rhombohedral Zr-Au-Zn compound Zr<sub>3</sub>AuZn<sub>8</sub> in No. 160
functional: DFT (r2SCAN)
Fermi-level DOS including spin-orbit effects: 0.51 per eV per atom

Ti2CoAl8 in P4/mmm, on the lattice of Zr2CoAl8
functional: DFT-PBEsol
intrinsic resistivity at 300 K: 23 μΩ-cm

CaWO<sub>4</sub> (001) grown on GeAsSe (001)
functional: r²SCAN+rVV10 with HSE06 band edges
barrier height for holes going from CaWO<sub>4</sub> to GeAsSe: -2.27 eV
barrier height for electrons going from GeAsSe to CaWO<sub>4</sub>: 1.04 eV

SnTeS4 in P2/m
functional: r²SCAN+rVV10
elastic stiffness C46: -4.2 GPa

cubic Cs<sub>2</sub>TaBiO<sub>6</sub> (cesium tantalum bismuth oxide) in No. 225
functional: MACE-MPA-0 (machine-learned potential)
wavenumber of the lowest-lying optical phonon at the Brillouin zone centre (negative if imaginary): 87.58 cm-1

triclinic Y<sub>2</sub>Co(SO<sub>4</sub>)<sub>2</sub>(TeO<sub>3</sub>)<sub>2</sub> in No. 2, T = 300 K
functional: r²SCAN+U
isochoric volumetric heat capacity: 2.03 MJ/(m³ K)

CuFeSe2 in P-42m, (110) surface, ending in half a plane of FeSe over CuSe
functional: DFT (r2SCAN)
shift of the outer Fe atoms toward the vacuum, relative to the slab midplane: -1.07 angstrom

YRh2P in Cmcm
functional: DFT (r2SCAN)
partial DOS of Y 4d states at E<sub>F</sub> per eV and Y atom: 0.41
partial DOS of Rh 4d states at E<sub>F</sub> per eV and Rh atom: 0.36
partial DOS of P 3p states at E<sub>F</sub> per eV and P atom: 0.23

trigonal Ca<sub>3</sub>V<sub>2</sub>Cu<sub>2</sub>P<sub>4</sub> (calcium vanadium copper phosphide) in No. 164
functional: DFT (r2SCAN)
electric field gradient V<sub>zz</sub> at V: -3.58 ×10²¹ V/m²
quadrupole asymmetry parameter for vanadium: 0.00
unsigned quadrupole coupling constant (QCC) of V: 4.50 MHz
highest V NQR frequency: 0.965 MHz
electric field gradient V<sub>zz</sub> at Cu: 11.4 ×10²¹ V/m²
quadrupole asymmetry parameter for copper: 0.00

PaAs (100) covered by Nb (110)
functional: r²SCAN+rVV10
work of separation: 3.02 J/m²
minimum distance across the interface d<sub>min</sub>: 2.53 angstrom
ΔΦ (Nb relative to PaAs): 1.41 eV

orthorhombic V-Fe-Ga compound VFe<sub>3</sub>Ga in No. 63
functional: DFT (r2SCAN)
4p orbital population per Ga atom (occupied states): 2.9
band center ε_4p − E<sub>F</sub> of occupied Ga states: -3.74 eV

InCmS3 in Pmc21
functional: DFT (r2SCAN)
nearest-neighbour bond length d(In–S): 2.49 angstrom
nearest-neighbour distance d(Cm–S): 2.81 angstrom

cubic Ti<sub>3</sub>ZnO (titanium zinc oxide) in No. 221
functional: DFT (r2SCAN)
bulk modulus B<sub>0</sub>: 151 GPa

cubic calcium fluorotitanate in No. 225, n-type carriers
functional: HSE06 + SOC
remark: The electrons are so heavy that they may hop rather than move in bands, which the calculation assumes
600 K Seebeck coefficient when doped to 1e+18 carriers per cubic centimeter: -870 μV/K
600 K Seebeck coefficient when doped to 1e+19 carriers per cubic centimeter: -672 μV/K
600 K Seebeck coefficient when doped to 1e+20 carriers per cubic centimeter: -473 μV/K
600 K Seebeck coefficient when doped to 1e+21 carriers per cubic centimeter: -273 μV/K

monoclinic CaBi<sub>2</sub>MgCdI<sub>2</sub>Br<sub>10</sub> in No. 5, Pb atom occupying a Bi lattice site
functional: r²SCAN+rVV10, against HSE06's band edges
acceptor level above the VBM: 1.14 eV
deepest defect level measured from the nearest band edge: 1.14 eV
E<sub>peak</sub> of the acceptor emission: 1.80 eV
classical energy barrier to non-radiative capture at the defect: 1.59 eV

hexagonal Zr<sub>5</sub>Sb<sub>3</sub>P in No. 193, (0001) face
functional: DFT (r2SCAN)
surface formation energy: 1.2 J/m²